Within hybrid DFT (HSE06), the Cl-Sn pair (ClO–SnZn) in zincite (zinc oxide) (remark: shallow levels aren't counted) is found to have a highest stable charge of 3 e and a lowest stable charge of 1 e.
ZnSnF4 in P-1 was studied in r2SCAN+rVV10, where its shear modulus equals 30 GPa and its Young's modulus equals 74 GPa.
BaAu2SnSb in I-4m2 was studied in r2SCAN+rVV10, where its unscreened plasma energy of free electrons equals 3.92 eV, its least unscreened plasma energy over polarisations equals 3.32 eV, its lowest plasmon equals 11.47 eV, its plasmonic quality −ε1/ε2 at 633 nm equals 0.64, its sunlight absorbed by an opaque piece equals 38 % and its daylight through a 10 nm film equals 45 %.
Within r2SCAN+rVV10, hexagonal InN(10$\bar{1}$0)/orthorhombic TiP$_2$S$_6$(100) is found to have a work of separation of 1.16 J/m², a shortest distance across of 1.63 Å and an interface dipole of -0.76 eV.
Within DFT (r2SCAN), HfCuSiAs in P4/nmm is found to have an interband ε2 (3 eV) of 15 and an interband ε2 (5 eV) of 13.
C$_5$FeO$_5$ in C2/c (+2% biaxial strain in the (001) plane, other dimensions held) was studied in HSE06+D3, where its theoretical smallest direct gap equals 4.962 eV, its energy relative to the unstrained cell equals 0.106 meV/atom and its mean in-plane stress, positive in tension equals 0.338 GPa.
Within DFT (r2SCAN), Ca$_2$PtO$_4$ in Cmmm (at 600 K) is found to have a median free path (heat carriers) of 22 nm, a median speed (heat carriers) of 3.2 km/s and a median lifetime (heat carriers) of 7.0 ps.
Within r2SCAN+rVV10, RbUOS$_2$ in P2$_1$/m is found to have an electron mass (along b) of 12 m_e.
Within r2SCAN+rVV10, the (010) surface plane of C$_{16}$H$_{12}$N$_2$O$_5$Pb in C2/c (terminated by 2 O over 2 H) is found to have a filled surface states above valence top of 0.20 eV and a tensile surface stress averaged over directions of 0.3 N/m.
Within isotropic Eliashberg theory in PBEsol, InSb$_2$Te$_4$ in R$\bar{3}$m is found to have a superconducting temperature by isotropic Eliashberg theory of 4.8 K.
Within r2SCAN+U, CrSnF$_4$ in C2/c is found to have a mean on site force constant (Cr) of 225 N/m, a mean on site force constant (Sn) of 152 N/m and a mean on site force constant (F) of 96 N/m.
Ag$_3$(PO$_4$)$_2$ in P2$_1$/c was studied in DFT (r2SCAN), where its field gradient Vzz (P) equals -3.11 ×10²¹ V/m² and its field gradient's asymmetry (P) equals 0.11.
BaSrBiSbO6 in F-43m was studied in hybrid DFT (HSE06), where its theoretical band gap equals 2.8 eV.
Within DFT (PBEsol), H-phase Ti$_2$AlN is found to have a density of states within about 0.2 eV of the Fermi level of 0.461 states/eV per atom.
Within r2SCAN with HSE06 band edges, C vacancy in Mg2C3 in C2/m (site 2a at 0 0 0) (remark: further charges may be stable) is found to have a transition level above valence band (+2/+1) of 1.44 eV, a transition level below conduction band (+2/+1) of 0.86 eV, a transition level above valence band (+1/0) of 1.55 eV, a transition level below conduction band (+1/0) of 0.75 eV, a transition level above valence band (0/-1) of 1.82 eV and a transition level below conduction band (0/-1) of 0.48 eV.
HfO$_2$-SiO$_2$-ZrO$_2$ glass (30 mol% SiO$_2$ and 11 mol% ZrO$_2$, balance HfO$_2$) was studied in r2SCAN+rVV10 (remark: a learned potential made the glass; this method failed its lab check; its conductivities tend to be low), where its Allen-Feldman thermal conductivity at 300 K equals 0.704 W/(m K) and its thermal diffusivity at 300 K equals 0.306 mm²/s.
Ba$_2$Pd$_3$As$_5$ in Ibam was studied in DFT (r2SCAN), where its mean Bader basin volume (Ba) equals 24.6 Å³, its mean Bader basin volume (Pd) equals 19.9 Å³ and its mean Bader basin volume (As) equals 21.6 Å³.
Within DFT (LDA), SrNiTeO$_6$ in P312 is found to have a theoretical band gap of 1.2 eV.
monoclinic TaAs$_2$(20$\bar{1}$)/cubic Li$_2$S(111) was studied in r2SCAN+rVV10, where its shortest distance across equals 2.60 Å and its interface dipole equals 0.93 eV.
Se on Zn's site in MgZn2Se3 in Cc (site 4a at 0.0 0.42 0.0) was studied in r2SCAN with HSE06 band edges, where its zero phonon line (hole capture at charge -1) equals 1.89 eV, its relaxation energy (hole capture at charge -1) equals 0.83 eV, its mean phonon energy (hole capture at charge -1) equals 15 meV, its lower bound on the Huang Rhys factor (hole capture at charge -1) equals 56.1, its classical barrier to nonradiative capture (hole capture at charge -1) equals 0.34 eV and its emission peak if radiative (hole capture at charge -1) equals 1.06 eV.
Within DFT (r2SCAN), Sr3Ga2N4 in Pnna (at 300 K) is found to have a lattice thermal conductivity of 2.7 W/(m K), an isotopically pure lattice thermal conductivity of 2.7 W/(m K), a lattice thermal conductivity in 100 nm grains of 2.1 W/(m K), a lattice thermal diffusivity of 1.2 mm²/s, an isochoric heat capacity of 2.14 MJ/(m³ K) and a heat capacity weighted anharmonic linewidth percent of frequency of 2.4.
Pb$_2$CdRuO$_6$ in C2/m was studied in DFT (r2SCAN), where its bulk modulus equals 129 GPa.
a L12 ThRh$_3$(110)/monoclinic TiS$_3$(001) Schottky contact was studied in r2SCAN+rVV10 with HSE06 band edges (remark: this method failed a lab check: a barrier's change between two metals on one substrate), where its electron barrier equals 0.21 eV and its hole barrier equals 0.87 eV.
Within SevenNet-l3i5 (machine-learned potential), CsVS$_2$ in C2/c (-3% uniaxial strain along [010]) is found to have a lowest optical phonon at the zone centre (negative if imaginary) of 35.28 cm⁻¹.
Within DFT (r2SCAN), the (310) surface plane of Hf$_6$Os$_7$Al$_{16}$ in Fm$\bar{3}$m (remark: perhaps lowered by a distortion) is found to have a surface energy of 2.1 J/m2.
Within hybrid DFT (HSE06), ordered Cu$_2$HgSi$_{0.5}$Ge$_{0.5}$S$_2$Se$_2$ in P1 (at 8 GPa) is found to have a theoretical smallest direct gap of 1.325 eV.
Within r2SCAN+U, 6H-Ba$_3$Cr$_2$MoO$_9$ is found to have a mean Bader basin volume (Ba) of 21.1 Å³, a mean Bader basin volume (Cr) of 7.6 Å³, a mean Bader basin volume (Mo) of 8.4 Å³ and a mean Bader basin volume (O) of 12.2 Å³.
Within hybrid DFT (HSE06), Fr$_3$WF$_8$ in I$\bar{4}$2m is found to have a theoretical band gap of 3.3 eV.
Within r2SCAN with spin–orbit coupling, hole transport in Na$_4$Ti$_5$O$_{12}$ in C2/m is found to have a Seebeck coefficient at 300 K (doping 1e+18 per cm³) of 720 μV/K, a Seebeck coefficient at 300 K (doping 1e+19 per cm³) of 522 μV/K, a Seebeck coefficient at 300 K (doping 1e+20 per cm³) of 323 μV/K and a Seebeck coefficient at 300 K (doping 1e+21 per cm³) of 120 μV/K.
MoFe$_3$Al$_6$Si$_2$ in P4/mmm was studied in DFT (r2SCAN), where its density equals 5.12 g/cm³, its energy above competing phases equals 24 meV/atom, its cohesive energy equals 4.49 eV/atom and its states at Fermi level equals 0.07 per eV per atom.
Within r2SCAN with spin–orbit coupling, orthorhombic Sb2Se3 in Pnma (remark: The undoped crystal's own electrons and holes change the coefficient by 10 μV/K or more up to 10¹⁸ per cm³ at 900 K, and the second set's often at heavier doping and lower temperature too. Those values hang on the gap, and on giving electrons and holes the same relaxation time. r2SCAN usually makes a gap too narrow. HSE06 gives these bands a gap of 1.31 eV) is found to have a undoped conductivity over relaxation time (a, 600 K) of 9.4e-05 ×10¹⁸ per Ω m s, a undoped conductivity over relaxation time (a, 900 K) of 0.0048 ×10¹⁸ per Ω m s, a undoped conductivity over relaxation time (b, 600 K) of 0.0011 ×10¹⁸ per Ω m s, a undoped conductivity over relaxation time (b, 900 K) of 0.052 ×10¹⁸ per Ω m s, a undoped conductivity over relaxation time (c, 600 K) of 0.00046 ×10¹⁸ per Ω m s and a undoped conductivity over relaxation time (c, 900 K) of 0.020 ×10¹⁸ per Ω m s.
Within DFT (r2SCAN), IrPdGa$_2$ in P4/mmm is found to have an electrons per atom (filled shells, Ir 5d) of 8.1, a band centre from the Fermi level (filled shells, Ir 5d) of -3.38 eV, an electrons per atom (filled shells, Pd 4d) of 9.3, a band centre from the Fermi level (filled shells, Pd 4d) of -3.77 eV, an electrons per atom (filled shells, Ga 4s) of 1.0 and a band centre from the Fermi level (filled shells, Ga 4s) of -8.05 eV.